1. F4In2OZr (space group Pnma, no. 62): r²SCAN+rVV10 formation enthalpy -2.85 eV/atom